First-principles data

Compound, Symmetry, Theory, Energy of the lowest bright exciton [eV]
monoclinic RhAlBr₆, C2, HSE06+BSE, 2.643